LaNiZnSn₂ in P4/nmm, tetragonal by r²SCAN (remark: metallic, and in good metals electrons carry most of the heat) -> electronic heat conductivity λe at 300 K by the Wiedemann–Franz–Lorenz law 34 W/mK, speed of longitudinal sound waves 4.05 km s⁻¹, amorphous limit of the lattice thermal conductivity 0.58 W/mK